First-principles data

Q: What does r²SCAN+rVV10 give for glassy Ag–As–Sb–Se (15 at.% Ag, 15 at.% As, 20 at.% Sb and 50 at.% Se) (remark: a learned potential made the glass)?
A: The vibrational entropy S_vib at 300 K is 5.41 k_B per atom and the zero-point energy (ZPE) is 22.2 meV per atom.

Task: estimate the r2SCAN meta-GGA result for non-crystalline Mo–Ta–Co–B (55 at.% Mo, 17 at.% Ta, 11 at.% Co and 17 at.% B) (remark: a learned potential made the glass).
Answer: vibrational entropy S_vib at 300 K 3.54 k_B per atom and zero-point energy (ZPE) 41.5 meV per atom